At the r²SCAN level, Sr2CrPt4Ga3 (P-4m2) shows an electrons per atom (filled shells, Cr 3d) of 5.0, a band centre from the Fermi level (filled shells, Cr 3d) of -1.76 eV, an electrons per atom (filled shells, Pt 5d) of 9.1, a band centre from the Fermi level (filled shells, Pt 5d) of -3.62 eV, an electrons per atom (filled shells, Ga 4s) of 1.4 and a band centre from the Fermi level (filled shells, Ga 4s) of -6.81 eV.

According to r²SCAN, tetragonal PaPd6Tl (P4/mmm) has an interband ε2 (0.5 eV) of 19, an interband ε2 (0.75 eV) of 32, an interband ε2 (1 eV) of 27, an interband ε2 (1.25 eV) of 27, an interband ε2 (1.5 eV) of 32 and an interband ε2 (2 eV) of 30.